crystal & symmetry & functional & conventional cell volume (Z = 1) [Å³] \\
\hline
KHg2SeBr8 & #2 & r²SCAN+rVV10 & 398.0 \\